Calculated properties

r²SCAN run on Ir3PtB3 (R-3) finished: reflectance (450 nm) = 47 %, reflectance (550 nm) = 54 %, reflectance (633 nm) = 57 %, reflectance (650 nm) = 58 %